GeVF5 [C2/c] by r2SCAN+SOC => spin-only saturation magnetization μ₀M_s 0.24 T
Na4Bi3VSe8 [R-3m] by r2SCAN+SOC => spin-only saturation magnetization μ₀M_s 0.06 T